{"formula": "RuAuF₆", "sg": "P1̄", "xc": "r2SCAN", "volume of the unit cell (Z = 1) [Å³]": 114.6, "volume per atom [Å³]": 14.32}
{"formula": "Dy₄SiSe₃", "sg": "I4/mmm", "xc": "PBEsol", "remark": "doubtful: the run may have ended in a false, metastable or unconverged electronic or spin state", "unit cell volume (Z = 2) [Å³]": 382.4, "volume per atom [Å³]": 23.90}
{"formula": "WTaNbMo3", "sg": "Cmm2", "xc": "PET-OMat-S (machine-learned potential)", "volume of the conventional unit cell [Å³]": 199.1, "number of formula units Z": 2}
{"formula": "Pd₁₂MnLa₃", "sg": "P4/mmm", "xc": "r2SCAN", "cell volume (16 atoms) [Å³]": 282.6}
{"formula": "Ir₂CoSi₆", "sg": "P3̄m1", "xc": "PET-OMat-S (machine-learned potential)", "unit cell volume [Å³]": 132.4, "number of formula units Z": 1, "volume per atom [Å³]": 14.71}
{"formula": "CrMg₂₄Ca₇O₃₂", "sg": "C2/m", "xc": "r2SCAN0", "volume of the conventional unit cell (128 atoms) [Å³]": 1303}
{"formula": "ordered Mg₀.₅Zn₀.₅O", "sg": "P4/mmm", "xc": "MACE-MPA-0 (machine-learned potential)", "cell volume (4 atoms) [Å³]": 39.77}
{"formula": "TiInTlKCl₆", "sg": "R3", "xc": "HSE06", "volume of the unit cell (hexagonal axes, Z = 3) [Å³]": 929.7}
{"formula": "PdAuBi3", "sg": "P21/m", "xc": "r2SCAN", "cell volume (Z = 4) [Å³]": 516.8}
{"formula": "Pb₂Na₂O₃", "sg": "I2₁3", "xc": "HSE06", "unit-cell volume (28 atoms) [Å³]": 494.5, "volume per atom [Å³]": 17.66}
{"formula": "Bi2Ge2S5", "sg": "Pnma", "xc": "r2SCAN+rVV10", "unit cell volume (36 atoms) [Å³]": 821.2}
{"formula": "PtSr₄BO₃N", "sg": "P4/nmm", "xc": "r2SCAN+rVV10", "unit cell volume [Å³]": 649.6, "number of formula units Z": 4}